Computed values

Compound, Space group, Theory, Remark, Total spin moment per formula unit [μB]
MnAuNiGe, F-43m, GGA-PBE, another spin order may be lower, 4.09
CsBa20O20, Cmmm, r²SCAN+rVV10, -, 0.00
SrMg4O5, P21/m, r²SCAN, -, 0.00
Ag4Sn3Se8, R-3m, r²SCAN+rVV10, -, 0.00
BaMn2SnO6, P4/mmm, GGA-PBEsol, another spin order may be lower, 6.00
NaVWO6, R3, GGA-PBE, -, 0.00
BaCuSb2, P4/nmm, r²SCAN+rVV10, -, 0.00
K2CuAlF6, I4/mmm, r²SCAN, -, 0.00